Crystal & Space group & System & Functional & Remark & Result \\
\hline
Ru₂TaSn & No. 139 & - & r2SCAN & - & shear modulus G 107 GPa; elastic modulus 280 GPa; Poisson ratio 0.31; theoretical density 13 g/cm3; B 245 GPa; universal anisotropy factor AU 0.25 \\
BaSrAl & I4mm & - & r2SCAN & - & energy width ΔE of the hyperbolic window 0.00 eV; average interband dielectric loss factor ε″ over the 800–2500 nm band 29 \\
La₂MgPd₂ & No. 127 & - & r2SCAN & - & cell volume per atom 25 A^3/atom \\
Pd₇InSn₂ & No. 139 & - & r2SCAN & - & cell volume per atom 18 A^3/atom \\
Na₃Np₃ZrS₈ & No. 166 & - & r2SCAN & - & absolute difference between majority- and minority-spin VBM energies 2.08 eV; E_CBM(opposite spin) − E_CBM 0.38 eV \\
YNi₄In₈ & No. 139 & - & r2SCAN & - & ρλ product along the least favorable axis 19.4 ×10⁻¹⁶ Ω m² \\
BaSrY2Se6 & Cm & - & r2SCAN & - & cell volume per atom 33 A^3/atom \\
ScInO₃ & No. 148 & - & HSE06+D3 & - & calculated minimum direct energy gap 5.29 eV; theoretical density 5.80 g/cm3 \\
PuBi & Fm-3m & - & r2SCAN+rVV10 & - & net magnetic moment μ 0.0 Bohr magnetons per atom \\
Tl₂YPuS₄ & No. 10 & - & r2SCAN+rVV10 & - & number of electrons in occupied 6s states per Tl atom 1.9; occupied Tl 6s band centre relative to the VBM -4.83 eV; number of electrons in occupied 6p states per Tl atom 0.9; number of electrons in occupied 4d states per Y atom 1.7; number of electrons in occupied 6d states per Pu atom 2.0; number of electrons in occupied 5f states per Pu atom 5.3 \\
barium yttrium oxide & No. 62 & O vacancy (V_O), Wyckoff position 4c at (0.07, 0.25, 0.57) & HSE06 & further charges may be stable & zero-phonon line for hole capture in charge state +1 3.10 eV; structural relaxation energy after a defect of charge +1 captures a hole 0.94 eV; average phonon energy ⟨ħω⟩ for hole trapping at a defect of charge +1 47 meV; lower limit on the Huang–Rhys factor for hole capture by a center of charge +1 19.8; classical hole capture barrier (q = +1) 1.25 eV; free-to-bound emission peak (radiative hole capture, initial q = +1) 2.17 eV \\
K₂PbGeBr₆ & No. 146 & - & r2SCAN shifted to the HSE06 gap + SOC & - & index of refraction at 589 nm for light polarized perpendicular to the c-axis 2.48; refractive index nc at 589 nm 2.43 \\
Li4Ba3P4 & Immm & - & r2SCAN & - & EFG Vzz (Li) 0.114 ×10²¹ V/m²; Li-site field-gradient asymmetry parameter 0.17; magnitude of the Li quadrupole coupling constant 0.111 MHz; max. NQR freq. (Li) 0.056 MHz \\
HfF4 & P42/m & - & r2SCAN & - & root-mean-square displacement of Hf along one axis at 298 K 0.057 Å; root-mean-square displacement of F along one axis at 298 K 0.092 Å \\
Ca2Pt2Cu & C2/c & - & r2SCAN & - & distance between the nearest platinum and copper atoms 2.54 Å; distance between the nearest calcium and platinum atoms 2.96 Å \\
Cmc21 Cs2Se3(110) on Immm Na2PtO2(011) & - & - & r2SCAN+rVV10 & - & ideal work of separation (W_sep) 0.38 J/m²; d_min (film–substrate) 2.79 Å; interface dipole barrier 0.61 eV \\
Sr₄CoTaO₈ & No. 65 & - & GW (G₀W₀@r2SCAN) & - & calculated electronic band gap 3.0 eV \\
Pb₃ZnS₄ & No. 123 & - & r2SCAN+SOC & - & ΔEf -0.5 eV atom⁻¹ \\
V₂Ru₃Ir₃ & No. 6 & - & r2SCAN & - & g(EF) 0.89 per eV per atom \\
BaCuFeF₇ & No. 5 & - & r2SCAN+U & - & splitting between the top valence band and the next same-spin band 0.00 eV \\
ScAuGe & No. 186 & - & HSE06 + SOC & - & a-axis Seebeck coefficient αa (undoped, T = 300 K) -4 μV/K; a-axis Seebeck coefficient αa (undoped, T = 600 K) 9 μV/K; a-axis Seebeck coefficient αa (undoped, T = 900 K) 20 μV/K; undoped c-axis Seebeck coefficient at 300 K -47 μV/K; undoped c-axis Seebeck coefficient at 600 K -50 μV/K; undoped c-axis Seebeck coefficient at 900 K -39 μV/K \\
Cs3Sb2Br3Cl6 & P-3m1 & - & HSE06 & - & calculated electronic band gap 2.7 eV \\
K6CdTe4 & P63mc & - & r2SCAN and r2SCAN+rVV10 & - & optical permittivity ε_opt 3.95; ε0 − ε∞ 3.14; refractive index 1.99; optical birefringence 0.039; sub-gap reflectivity R 0.109; high-frequency polarizability α∞ 51.2 Å³ per formula unit \\
Ca5Re2N6 & C2/c & - & HSE06 under pressure (with r2SCAN's cells and pressures) & - & dE_g/d ln V of the lowest direct gap (HSE06) 0.32 eV \\
Zn₃Ga₁₂Al & No. 2 & - & r2SCAN & - & mean Zn Bader volume 15.9 Å^3; mean Ga Bader volume 18.2 Å^3; mean Al Bader volume 13.9 Å^3 \\
AcSF & No. 129 & S vacancy (V_S) & r2SCAN with HSE06 band edges & further charges may be stable & number of unpaired electrons per defect of charge +2 0.00; number of unpaired electrons per defect of charge +1 1 \\
orthorhombic aluminum tantalate (010) on a cubic gallium nitride (110) substrate & - & - & r2SCAN+rVV10 & - & ideal work of separation (W_sep) 1.63 J/m²; d_min (film–substrate) 1.93 Å; interface dipole barrier -0.612 eV \\
V₁₂Al₃As & No. 47 & - & r2SCAN & - & vanadium 3d density of states at the Fermi energy per eV per vanadium atom 1.37; aluminum 3p density of states at the Fermi energy per eV per aluminum atom 0.34; arsenic 4s density of states at the Fermi energy per eV per arsenic atom 0.017; arsenic 4p density of states at the Fermi energy per eV per arsenic atom 0.12 \\
Ag₃Ge & No. 59 & - & PET-MAD-S 1.6 (machine-learned potential) & - & cell volume per atom 17 A^3/atom \\
barium hexaselenohypodiphosphate & No. 14 & - & r2SCAN+rVV10 & - & average partial charge on barium by Bader partitioning 1.49 e; average partial charge on phosphorus by Bader partitioning 0.42 e; average partial charge on selenium by Bader partitioning -0.64 e \\
Zr₅Te₄ deposited on 6H-SiC(0001̄) & - & - & r2SCAN & - & interface energy E_int 1.75 J/m² \\
Y2PdCu & P4/mmm & - & r2SCAN & - & imaginary part of the interband dielectric function at 3 eV 5.8; imaginary part of the interband dielectric function at 5 eV 11 \\